Calculated properties

| formula | space group | case | functional | remark | result |
|---|---|---|---|---|---|
| F2 I1 Na3 | P-3m1, #164 | - | DFT-r2SCAN | - | lowest optical phonon at the zone centre (negative if imaginary) 71.96 cm⁻¹ |
| Cu2 Sn2 Y1 | P4/nmm, #129 | - | DFT-HSE06 | - | energy of formation -0.4 eV/atom |
| La2 Ni8 Sb1 | Amm2, #38 | - | DFT-r2SCAN | - | energy of formation -0.3 eV/atom |
| ordered Ge0.125Si0.875 | P-4m2, #115 | - | DFT-HSE06 | - | calculated smallest direct gap 1.262 eV |
| SrFe2Se4 | I4/m | +0.8% biaxial strain in the (001) plane | PBEsol+DMFT | - | largest lasting moment of a d shell in the paramagnet 1.061 μB; largest instantaneous moment of a d shell 2.079 μB; mass enhancement of the quasiparticles 2.280 |
| Zr2Ta2Pt4SiGe3 | P1 | 2 + 2 superlattice | DFT-PBEsol | - | volume 16 Å³/atom |
| TlHoCoCl6 | P312 | - | r2SCAN+U+rVV10 | - | electron density of states mass 19 m_e; effective density of conduction states at 300 K 2.1e+21 per cm³; distance to the next conduction band of its spin 0.61 eV; hole mass 1.3 m_e; hole density of states mass 2.0 m_e; effective density of valence states at 300 K 7.2e+19 per cm³ |
| SrMgAsF | P4/nmm | - | DFT-r2SCAN | without LO-TO splitting | top optical phonon 338 cm-1 |
| Au2 Ir1 Mg8(100) | C2/m, #12 | outermost layer MgAu, subsurface Mg | DFT-r2SCAN | - | tensile surface stress averaged over directions 0.0 N/m |
| Mo2 Ni1 W3(010) | Amm2, #38 | 6.4 Å slab | HISS | - | work function 4.2 eV |
| ordered In0.25Ga1.75O3 | P-1, #2 | point defect In_i | r2SCAN with HSE06 band edges | further charges may be stable | unpaired electrons (charge +3) 0.00; unpaired electrons (charge +2) 1; unpaired electrons (charge +1) 0.00 |
| Mg2Hg2Se3Te | P3m1 | - | DFT-PBEsol | - | lowest optical phonon at the zone centre (negative if imaginary) 19.83 cm⁻¹ |
| Ca1 Sn5 Te6 | C2/m, #12 | holes in the valence band | r2SCAN + SOC | The undoped crystal's own electrons and holes change the coefficient by 10 μV/K or more up to 10¹⁸ per cm³ at 600 K and up to 10¹⁹ at 900 K, and the second set's often at heavier doping and lower temperature too. Those values hang on the gap, and on giving electrons and holes the same relaxation time. r2SCAN usually makes a gap too narrow. HSE06 gives these bands a gap of 0.51 eV | highest power factor over relaxation time (with a coefficient of at least 100 microvolt per K, 300 K) 13 ×10¹⁰ W/(m K² s) |
| Ag5 Au2 Pd2 | P-1, #2 | - | DFT-r2SCAN | - | interband ε2 (0.5 eV) 62; interband ε2 (0.75 eV) 24; interband ε2 (1 eV) 10; interband ε2 (1.25 eV) 8.8; interband ε2 (1.5 eV) 11; interband ε2 (2 eV) 10 |
| Ca5MgTe6 | C2/m | interstitial Ca, in the growth that favours it most | r2SCAN+rVV10 with HSE06 band edges | further charges may be stable | formation energy with Fermi level at valence band top (charge 0) 3.60 eV |
| CaRuSi3 | Cmmm | - | DFT-r2SCAN | - | volume 18 Å³/atom |
| Cu4Sb | I4/m | - | DFT-r2SCAN | - | quadrupole coupling size (Sb) 46.0 MHz; highest NQR line (Sb) 13.8 MHz |
| amorphous Si56Al24B20 oxynitride with 49% N | - | - | r2SCAN+rVV10 | a learned potential made the glass | harmonic heat capacity (100 K) 0.216 J/(g K); harmonic heat capacity (150 K) 0.376 J/(g K); harmonic heat capacity (200 K) 0.519 J/(g K); harmonic heat capacity (250 K) 0.644 J/(g K); harmonic heat capacity (300 K) 0.749 J/(g K); harmonic heat capacity (400 K) 0.909 J/(g K) |
| Al1 H4 N1 Na4 | Cmc21, #36 | - | r2SCAN+rVV10 | - | volume 13 Å³/atom |
| Ag2ZnSiS4 | Pc | at 300 K | DFT-r2SCAN | - | lattice thermal conductivity 0.59 W/(m K); isotopically pure lattice thermal conductivity 0.60 W/(m K); lattice thermal conductivity in 100 nm grains 0.48 W/(m K); lattice thermal diffusivity 0.33 mm²/s; isochoric heat capacity 1.77 MJ/(m³ K); heat capacity weighted anharmonic linewidth percent of frequency 4.2 |
| Pb1 S1 Sn1 Te1 | P2/m, #10 | - | PET-OMat-S (machine-learned potential) | - | bulk modulus 47 GPa |
| Fe1 Mg1 Sc4 | F-43m, #216 | - | DFT-r2SCAN | - | field gradient Vzz (Mg) -0.63 ×10²¹ V/m²; field gradient's asymmetry (Mg) 0.00; quadrupole coupling size (Mg) 3.06 MHz; highest NQR line (Mg) 0.917 MHz; field gradient Vzz (Fe) 1.70 ×10²¹ V/m²; field gradient's asymmetry (Fe) 0.00 |
| Ag3 S8 Ti1 Y3 | R-3m, #166 | - | DFT-r2SCAN | - | mean Bader charge (Ag) 0.53 e; mean Bader charge (Y) 2.02 e; mean Bader charge (Ti) 1.93 e; mean Bader charge (S) -1.20 e |
| N4 Sc5 | R-3m, #166 | - | DFT-r2SCAN | - | mean Bader charge (Sc) 1.68 e; mean Bader charge (N) -1.93 e |